We ran r²SCAN on HfZr3N4 (Pm-3m) (remark: metallic, and in good metals electrons carry most of the heat) and found that its electronic thermal conductivity LσT at 300 K (Wiedemann–Franz) is 50 W/m-K, its bulk-to-shear modulus ratio is 1.67, its longitudinal wave speed c$_L$ is 7.40 km s⁻¹, its v$_t$ is 4.27 km s⁻¹, its Debye sound velocity v$_D$ is 4.74 km s⁻¹, its Θ$_D$ is 618 K and its minimum lattice contribution to the thermal conductivity is 1.7 W/m-K. We ran r²SCAN on Ni$_4$TbB (P6/mmm) (remark: metallic, and in good metals electrons carry most of the heat) and found that its electronic thermal conductivity LσT at 300 K (Wiedemann–Franz) is 40 W/m-K, its bulk-to-shear modulus ratio is 2.08, its longitudinal wave speed c$_L$ is 5.59 km s⁻¹, its v$_t$ is 3.02 km s⁻¹, its Debye sound velocity v$_D$ is 3.37 km s⁻¹, its Θ$_D$ is 437 K and its minimum lattice contribution to the thermal conductivity is 1.2 W/m-K. We ran r²SCAN on Ga$_2$Mg$_5$Ca (Immm) (remark: metallic, and in good metals electrons carry most of the heat) and found that its electronic thermal conductivity LσT at 300 K (Wiedemann–Franz) is 48 W/m-K, its bulk-to-shear modulus ratio is 1.85, its longitudinal wave speed c$_L$ is 5.21 km s⁻¹, its v$_t$ is 2.92 km s⁻¹, its Debye sound velocity v$_D$ is 3.25 km s⁻¹, its Θ$_D$ is 340 K and its minimum lattice contribution to the thermal conductivity is 0.76 W/m-K. We ran r²SCAN on ZrPt5As (P4/mmm) (remark: metallic, and in good metals electrons carry most of the heat) and found that its electronic thermal conductivity LσT at 300 K (Wiedemann–Franz) is 13 W/m-K, its bulk-to-shear modulus ratio is 3.87, its longitudinal wave speed c$_L$ is 4.09 km s⁻¹, its v$_t$ is 1.80 km s⁻¹, its Debye sound velocity v$_D$ is 2.03 km s⁻¹, its Θ$_D$ is 236 K and its minimum lattice contribution to the thermal conductivity is 0.66 W/m-K.